Calculated properties

Formula & Symmetry & Case & Functional & WF [eV] \\
\hline
B2 ScAu & - & (111)-oriented surface, outermost layer a half-occupied layer of Au, subsurface Sc & r²SCAN & 3.24 \\
SmMn$_{2}$Si$_{2}$ & I4/mmm & (001)-oriented surface, outermost layer Si, subsurface 2 Mn & r²SCAN & 4.92 \\
Cu$_{2}$TeS$_{2}$ & C2/m & (100)-oriented surface & r²SCAN+rVV10 & 5.58 \\
MgScCu$_{2}$ & - & (10-10) film, about 11 Å thick (on the ordered crystal's own axes), with Pd for the outermost Cu & GGA-PBEsol & 3.81 \\
In2Sn2S3 & C2/c & (221) surface, ending in S over S and In4Sn4S2 & r²SCAN+rVV10 & 4.05 \\
Ho$_{2}$AlGe$_{2}$ & Immm & (011)-oriented surface & r²SCAN & 3.49 \\
Ti$_{2}$TcFe & P4/mmm & (110)-oriented surface & r²SCAN & 4.54 \\
Cu$_{2}$SnSeS$_{2}$ & Cmc2$_{1}$ & (310)-oriented surface & r²SCAN+rVV10 & 5.26 \\
Ta$_{2}$OsSi & P4$_{2}$/n & (130)-oriented surface & r²SCAN & 4.36 \\
LiSrO & P4/nmm & (210)-oriented surface & r²SCAN & 2.25 \\
A15 Nb$_{3}$Ga & - & (110)-oriented surface, outermost layer Ga, subsurface Nb & r²SCAN & 4.87 \\
KRh$_{2}$P$_{2}$ & I4/mmm & (101)-oriented surface, 7.4 Å film & LDA & 4.66 \\
TiTa2InB4 & Pmmm & (001) surface & r²SCAN & 3.90 \\
Ta$_{3}$Mo$_{5}$ & Immm & (001)-oriented surface, outermost layer TaMo, subsurface Mo & r²SCAN & 4.67 \\
UPd$_{2}$Ga & Pnma & (110)-oriented surface, outermost layer PdGa, subsurface UPd & r²SCAN & 3.87 \\
RuIr$_{2}$ & P$\bar{3}$m1 & (10$\bar{1}$0)-oriented surface, outermost layer Ru, subsurface Ir & r²SCAN & 4.71 \\
ordered Mg$_{0.8}$Cd$_{0.2}$Ag & P4/mmm & (110)-oriented surface & r²SCAN & 4.16 \\
Fe$_{3}$Ir$_{4}$ & C2/m & (31$\bar{1}$)-oriented surface & r²SCAN & 5.11 \\
Mn$_{3}$Fe$_{2}$Ge$_{3}$ & P6$_{3}$/mcm & (11$\bar{2}$2)-oriented surface & r²SCAN & 4.34 \\
Ca$_{5}$Ag & P4/mmm & (110)-oriented surface, 5.3 Å film & HISS & 2.67 \\
Y$_{3}$Si & Pnma & (111)-oriented surface & r²SCAN & 2.84 \\
Li4HgBi3 & P4/mmm & (111) surface & r²SCAN+rVV10 & 3.70 \\
Y$_{5}$Au$_{2}$Si$_{2}$ & Cmce & (100)-oriented surface & r²SCAN & 3.98 \\
Cu$_{3}$PSe$_{3}$S & Cm & (010)-oriented surface, outermost layer CuPSeS, subsurface CuSe & r²SCAN & 5.65 \\
LaIr$_{2}$B$_{2}$C & I4/mmm & (001)-oriented surface, outermost layer B, subsurface 2 Ir & r²SCAN & 5.43 \\
Sc$_{3}$PtSi$_{3}$ & Pnma & (312)-oriented surface & r²SCAN & 3.99 \\
Fe$_{5}$CoB$_{2}$ & Pmmm & (017)-oriented surface & r²SCAN & 4.80 \\
Ti$_{4}$VN$_{4}$ & I4/m & (001)-oriented surface, 8.4 Å film & GGA-PBEsol & 3.19 \\
ZrTaC & - & (110) film, about 9 Å thick (on the ordered crystal's own axes), with B for the outermost C & HSE06 & 3.22 \\
Cr3Co & Pm-3n & (110) surface, ending in half a plane of Cr over Cr and Co & r²SCAN & 3.80 \\
V$_{5}$Ge$_{3}$ & P6$_{3}$/mcm & (11$\bar{2}$1)-oriented surface & r²SCAN & 4.19 \\
Nb$_{2}$CrB$_{2}$ & P4/mbm & (110)-oriented surface, outermost layer a half-occupied layer of Nb, subsurface B & r²SCAN & 3.46 \\